{"compound": "KNa₂SbCl₆", "space_group": "P4/m, No. 83", "method": "DFT-PBE", "unit-cell volume (Z = 1) [Å³]": 319.7}
{"compound": "Li₂AgSb (lithium silver antimonide)", "space_group": "F4̄3m, No. 216", "method": "MACE-MPA-0 (machine-learned potential)", "unit cell volume (16 atoms) [Å³]": 290.1}
{"compound": "NiAgCo₂ intermetallic", "space_group": "P4mm, No. 99", "method": "DFT-PBE", "volume of the conventional unit cell [Å³]": 50.53, "number of atoms in the cell": 4}
{"compound": "HfTa₂C₃ (hafnium tantalum carbide)", "space_group": "Cmmm, No. 65", "method": "DFT-PBEsol", "cell volume (24 atoms) [Å³]": 271.7}
{"compound": "Mg₄CdTe₅ (magnesium cadmium telluride)", "space_group": "I4̄, No. 82", "method": "HSE06+D3", "unit cell volume [Å³]": 645.4, "number of formula units Z": 2}
{"compound": "Zn4S2SeTe", "space_group": "P3m1", "method": "Stillinger-Weber (force field)", "unit-cell volume [Å³]": 367.7, "number of atoms in the cell": 16}
{"compound": "WMoSe₄ (tungsten molybdenum selenide)", "space_group": "P6̄m2, No. 187", "method": "PET-OMat-S+D3(BJ) (machine-learned potential)", "cell volume V [Å³]": 119.3, "number of formula units Z": 1}
{"compound": "LaFe₂P₂ (lanthanum iron phosphide)", "space_group": "I4/mmm, No. 139", "method": "RPBE", "cell volume (Z = 2) [Å³]": 162.5, "volume per atom [Å³]": 16.25}
{"compound": "Cr(SO₄)₂Br", "space_group": "C2/m, No. 12", "method": "r2SCAN+U+rVV10", "unit-cell volume (Z = 2) [Å³]": 331.0}
{"compound": "Li₃Co₂NiO₆ (lithium cobalt nickel oxide)", "space_group": "C2/m, No. 12", "method": "DFT-PBEsol", "cell volume [Å³]": 192.9, "number of atoms in the cell": 24}
{"compound": "Cu2InGaS4", "space_group": "I-4", "method": "DFT-r2SCAN", "unit cell volume [Å³]": 318.0, "number of formula units Z": 2}
{"compound": "Ni₂Ga₂Si (nickel gallium silicide)", "space_group": "P3̄m1, No. 164", "method": "SCAN+rVV10", "cell volume (5 atoms) [Å³]": 63.65}
{"compound": "Ga₃AlAs₄ (gallium aluminum arsenide)", "space_group": "P3m1, No. 156", "method": "DFT (LDA)", "unit cell volume [Å³]": 177.9, "number of atoms in the cell": 8}
{"compound": "SnGe₂SiO₈", "space_group": "Cmm2, No. 35", "method": "MACE-MPA-0+D3(BJ) (machine-learned potential)", "conventional cell volume (24 atoms) [Å³]": 234.9}
{"compound": "TaCu intermetallic", "space_group": "R3̄m, No. 166", "method": "DFT-PBE", "volume of the unit cell (hexagonal axes) [Å³]": 94.26, "number of atoms in the cell": 6, "volume per atom [Å³]": 15.71}
{"compound": "HfS₂ (hafnium sulfide)", "space_group": "I4/m, No. 87", "method": "PET-OMat-S (machine-learned potential)", "conventional cell volume (Z = 8) [Å³]": 634.7}
{"compound": "Sr₂AlSbO₅", "space_group": "Pca2₁, No. 29", "method": "DFT-r2SCAN", "unit-cell volume (36 atoms) [Å³]": 568.1}
{"compound": "HgZnSe₂ (mercury zinc selenide)", "space_group": "Cm, No. 8", "method": "PET-OMAD-S (machine-learned potential)", "conventional cell volume [Å³]": 203.6, "number of atoms in the cell": 8}
{"compound": "BaYAg4", "space_group": "C2/m", "method": "PET-OMat-S (machine-learned potential)", "volume of the conventional unit cell (12 atoms) [Å³]": 316.4}
{"compound": "TiGeSe₃", "space_group": "P1̄, No. 2", "method": "r2SCAN+rVV10", "volume of the unit cell [Å³]": 230.3, "number of atoms in the cell": 10}
{"compound": "Ti₅In₂Sb (titanium indium antimonide)", "space_group": "I4/mmm, No. 139", "method": "DFT-r2SCAN", "volume of the unit cell (Z = 2) [Å³]": 292.8}
{"compound": "TaS₂ (tantalum sulfide)", "space_group": "C2/m, No. 12", "method": "r2SCAN+rVV10", "unit-cell volume [Å³]": 479.5, "number of formula units Z": 8}
{"compound": "Cs₂SrPbSn₃ intermetallic", "space_group": "P2₁/m, No. 11", "method": "DFT-r2SCAN", "unit cell volume (Z = 2) [Å³]": 609.4}
{"compound": "Cd₂AsBr", "space_group": "P3m1, No. 156", "method": "PBE+D3(BJ)", "volume of the conventional unit cell (4 atoms) [Å³]": 124.0, "volume per atom [Å³]": 31.01}
{"compound": "NbGe", "space_group": "Fm-3m", "method": "DFT (LDA)", "unit cell volume (Z = 4) [Å³]": 137.1}
{"compound": "LuGaCO", "space_group": "R3̄m, No. 166", "method": "DFT-PBEsol", "cell volume (hexagonal axes) [Å³]": 308.7, "number of formula units Z": 6}
{"compound": "NaLi2YSb2", "space_group": "P-3m1", "method": "DFT-HSE06", "unit cell volume (Z = 1) [Å³]": 136.0}
{"compound": "Pb₄SnS₂Te₃", "space_group": "C2/m, No. 12", "method": "DFT-PBEsol", "unit-cell volume (20 atoms) [Å³]": 597.4}
{"compound": "Sr₂MnN₂ (strontium manganese nitride)", "space_group": "C2/m, No. 12", "method": "DFT-r2SCAN", "unit cell volume [Å³]": 364.0, "number of atoms in the cell": 20}
{"compound": "MgLa₂ intermetallic", "space_group": "P4/mmm, No. 123", "method": "AM05", "cell volume (6 atoms) [Å³]": 190.4}
{"compound": "CuZrPO₅", "space_group": "C2/c, No. 15", "method": "DFT-PBEsol", "unit cell volume [Å³]": 417.9, "number of atoms in the cell": 32}
{"compound": "CoFe intermetallic", "space_group": "Pm3̄m, No. 221", "method": "optB86b-vdW", "remark": "doubtful", "cell volume [Å³]": 20.52, "number of formula units Z": 1}